DFT results

Compound, Space group, Functional, Result
Mg₃MnO₄, Pm-3m, r2SCAN+U, volume of the unit cell (Z = 1) 78.64 Å³; volume per atom 9.830 Å³
Ag₂CuIn, P4/mmm, DFT-LDA, unit cell volume 63.25 Å³; number of formula units Z 1